First-principles data

MnRhTiS4 (Cm) (at 300 K) was studied in DFT-r2SCAN, where its percentage ratio of third-order to harmonic forces under classical thermal sampling equals 20, its percentage of the inverse lifetime of heat-carrying phonons due to four-phonon collisions equals 4 and its 100 × κ_C/(κ_P + κ_C) equals 9.
Hf2CuSi (P2_1/m) was studied in DFT-r2SCAN, where its L* (CIELAB colour) equals 73, its a* value equals 0.00, its CIELAB b* equals 11 and its metric chroma C*_ab equals 11.
Y3Mg3AgZn2 (P-62m) was studied in DFT-r2SCAN, where its daylight transmission at 10 nm thickness equals 32 %, its width of the photon-energy range with hyperbolic dispersion equals 0.00 eV and its average interband contribution to Im(ε) in the 800–2500 nm range equals 32.
Within r²SCAN+SOC, holes in HgTeO3 (P-1) is found to have a thermopower at 300 K for a doping level of 1e+18 cm⁻³ of 617 μV K⁻¹, a thermopower at 300 K for a doping level of 1e+19 cm⁻³ of 419 μV K⁻¹, a thermopower at 300 K for a doping level of 1e+20 cm⁻³ of 222 μV K⁻¹ and a thermopower at 300 K for a doping level of 1e+21 cm⁻³ of 62 μV K⁻¹.